Calculations on Sn8Ti3GeO16 (space group C222, #21) with DFT (r2SCAN) yield a net magnetic moment of 0.00 μB/formula unit. Calculations on Ga2Sr3O6 (space group P21/c, #14) with hybrid DFT (HSE06) yield a total magnetic moment of 0.00 μB/formula unit. With DFT (r2SCAN), we obtain for ZrMg2O3 (space group I-4m2, #119) a total spin moment of 0.00 μB per formula unit. With DFT-PBEsol, we obtain for Pb3Ru4Mn (space group I4/mmm, #139) a total magnetic moment of 0.00 μB/formula unit. With DFT-PBE, we obtain for TiAgGe (space group P-62m, #189) (remark: another spin order may be lower) a magnetic moment of 0.54 μB per formula unit. With DFT (r2SCAN), we obtain for AlGaHgS4 (space group I-4, #82) a net magnetisation per formula unit of 0.00 μB. With r²SCAN+U, we obtain for V2NiO6 (space group C2/m, #12) (remark: the magnetic order is undecided) a total spin moment per formula unit of 0.00 μB. With DFT (r2SCAN), we obtain for Mo3WC2 (space group Pc, #7) a magnetic moment per formula unit of 0.00 μB.